First-principles data

DFT-r2SCAN predicts that Ge2SiN4 (Imma) has a formation energy per atom of -0.4 eV/atom.
DFT-HSE06 predicts that cubic BaTiO3 (Pm-3m) has a calculated band gap of 3.3 eV. Experimentally, it has a band gap of 3.41 eV (thermal gap from high-temperature equilibrium conductivity (above 600 C), conductivity minimum vs PO2).
r2SCAN+rVV10 predicts that Pnnm RuAs2(010) deposited on F-43m AlP(110) has an ideal work of separation of 1.76 J/m^2, a shortest film–substrate distance of 2.48 angstrom and a potential step due to the interface dipole of -0.29 eV.
SOGGA predicts that rhombohedral CoSc2O (#166) (-2% uniaxial strain along [0001]) has an atomic volume of 13 Å^3/atom.
DFT-HSE06 predicts that orthorhombic NiPdAuIn (#47) has a calculated band gap of 0.0 eV.
DD-RSH-CAM predicts that a substitutional O impurity at the N site in rhombohedral Y2(CN2)3 (#167) has a charge-state transition level (1+/1-) referenced to the VBM of 4.40 eV and a charge-state transition level (1+/1-) under the CBM of 2.34 eV.
DFT-r2SCAN gives SrCa3Rh (Pm) a magnetisation μ_0M of 0.017 T and a spin polarization at the Fermi level of 6 %.
DFT-r2SCAN predicts that Y4Ru3Au (P4/mmm) has a calculated electronic band gap E_g with SOC included of 0.00 eV.